Simulation summary

When tetragonal lanthanum vanadate is calculated with Boltzmann equation in r2SCAN+U, the wave-like tunneling fraction of the lattice thermal conductivity at 600 K from the Boltzmann transport equation with r2SCAN+U is 10.52 %, the ratio of maximum to minimum directional lattice thermal conductivity at 600 K from the Boltzmann transport equation with r2SCAN+U is 1.41, the κ_lat along the lowest-conductivity axis (T = 600 K, BTE, r²SCAN+U) is 3.57 W m-1 K-1, the r2SCAN+U BTE mode-averaged phonon linewidth normalized by frequency at 600 K is 4.42 % and the average lattice thermal conductivity at 600 K (r2SCAN+U) is 4.05 W m-1 K-1.